Computed values

With DFT (PBEsol), we obtain for GaAl3As4 [P3m1] a formation energy of -0.40 eV per atom.

With r²SCAN+rVV10, we obtain for an I41/amd YSi2(001)/Fm-3m ScSe(100) junction an ideal work of separation of 1.48 J m-2, a shortest nearest-neighbour distance across the interface of 2.76 Å and a work function of YSi2 minus that of ScSe of 1.49 eV.